Q: What does r2SCAN+rVV10 shifted to the HSE06 gap give for Cs₅AuO₂(CO₃) (No. 25)?
A: The calculated absorption onset relative to the band gap is 0.64 eV, the direct absorption onset at α = 10 μm⁻¹ is 5.16 eV, the α_dir(589 nm) is 0.00 per μm and the ideal PCE at 0.5 μm absorber thickness (direct transitions only) is 4.3 %.

Task: estimate the r²SCAN result for ZnTa₂O₆ (zinc tantalate) (No. 44).
Answer: frequency ω of the strongest infrared-active mode 548 cm-1, infrared intensity I_IR of the strongest IR-active phonon 2148 km/mol, summed IR intensity ΣI_IR 15884 km/mol and highest infrared-active longitudinal optical mode frequency 953 cm-1

Q: What does GGA-PBEsol give for MgCN₂ (magnesium carbodiimide) (No. 166) (+0.5% biaxial strain in the (11-20) plane)?
A: The cell volume per atom is 10.9 Å3/atom.

Task: estimate the r2SCAN+U result for RbLuCoO3 (Cmcm).
Answer: conduction-band effective mass along c 2.0 m₀ and electron effective mass along a 2.8 m₀

Task: estimate the r²SCAN result for Ta₃V₃B₄ (No. 38).
Answer: electronic density of states at the Fermi level N(E_F) 0.30 per eV per atom

Q: What does r²SCAN give for a random solid solution of Mg₀.₂₅Mn₀.₇₅CuSb (No. 216)?
A: The ⟨d_NN(Mg–Cu)⟩ is 2.66 angstrom and the ⟨d_NN(Mn–Cu)⟩ is 2.64 angstrom.

Task: estimate the r2SCAN+rVV10 result for K₂BaCdP₂ (No. 26).
Answer: electron DOS effective mass 0.19 m₀, 300 K effective density of conduction-band states N_C 2.1e+18 cm^-3, energy separation between the two lowest conduction bands 1.08 eV, hole effective mass m_h* 1.2 m₀, valence band DOS mass 1.8 m₀ and hole effective density of states (Nv) at 300 K 5.9e+19 cm^-3

Q: What does GGA-PBEsol give for VFeCoGa (F-43m) (-1.6% biaxial strain in the (001) plane)?
A: The min. optical phonon freq. at Γ (imag. as negative) is 193.4 cm-1.

Task: estimate the r2SCAN + spin-orbit coupling result for p-type transport in AgCuTiTe₃ (No. 12) (remark: The undoped crystal's own electrons and holes change the coefficient by 10 μV/K or more up to 10¹⁹ per cm³ at 300 K, up to 10²⁰ at 600 K and up to 10²⁰ at 900 K, and the second set's often at heavier doping and lower temperature too. Those values hang on the gap, and on giving electrons and holes the same relaxation time. r2SCAN usually makes a gap too narrow. HSE06 gives these bands a gap of 0.46 eV).
Answer: thermopower S with 1e+18 carriers/cm³ at 300 K 101 μV K⁻¹, thermopower S with 1e+19 carriers/cm³ at 300 K 210 μV K⁻¹, thermopower S with 1e+20 carriers/cm³ at 300 K 149 μV K⁻¹ and thermopower S with 1e+21 carriers/cm³ at 300 K 39 μV K⁻¹

Task: estimate the r²SCAN result for YP₂ (No. 14).
Answer: elastic constant C46 -3.9 GPa

Q: What does r²SCAN give for Sc4Ru3In (P4/mmm)?
A: The bulk modulus is 119 GPa.

Task: estimate the HSE result for a F-on-Se substitution in SrCuSbOSe₂ (No. 11) (site 2e at 0.58 0.25 0.71).
Answer: trap level E_t − E_v (1+/1-) 1.05 eV, trap depth E_c − E_t (1+/1-) 0.81 eV, trap level E_t − E_v (1-/2-) 1.65 eV, trap depth E_c − E_t (1-/2-) 0.22 eV, trap level E_t − E_v (2-/3-) 1.71 eV and trap depth E_c − E_t (2-/3-) 0.15 eV